DFT results

crystal & symmetry & system & method & remark & result \\
\hline
BSc2 & No. 136 & - & r2SCAN & - & theoretical density 2.85 g/cm3; decomposition energy ΔEd (compound minus competing phases) 285 meV/atom; E_coh per atom 4.91 eV/atom; D(EF) 0.65 per eV per atom \\
CoCuAgAl3 & I4/mmm & - & PET-OMat-S (machine-learned potential) & - & E_form -0.27 eV/atom \\
Cu2Ga2Ni2Pt & No. 12 & - & r2SCAN & - & 450 nm reflectance 52 %; 550 nm reflectance 58 %; 633 nm reflectance 60 %; 650 nm reflectance 60 % \\
Cr2I6V & No. 58 & - & r2SCAN+U+rVV10 & - & E_form -0.57 eV/atom \\
AlNO2Zn2 & No. 36 & point defect S_N & HSE06 & - & (+/0) level relative to the valence band maximum 3.26 eV; (+/0) level's depth below the conduction band minimum 0.05 eV \\
AsErOZn & No. 129 & - & HSE06 & 4f levels left out & calculated min. direct gap 1.75 eV \\
CdZn3O4 & Pmn21 & Ni on Zn's site, site 2a at 0 0.82 0.5 & r2SCAN with HSE06 band edges & further charges may be stable & emission bandwidth at room temperature for hole capture by a center of charge 0 0.47 eV \\
Cs2Hg(CO3)2 & C2/m & - & r2SCAN shifted to the HSE06 gap & - & calculated absorption onset relative to the band gap 0.71 eV; direct optical absorption onset E_onset at 10 μm⁻¹ 5.36 eV; α_dir(589 nm) 0.00 per μm; ideal solar conversion efficiency of a 0.5 micron thick PV cell without phonon-assisted absorption 2.8 % \\